Calculated properties

With PBEsol, we obtain for Au3InSn2 (P6/mmm, No. 191) an incompressibility of 75 GPa.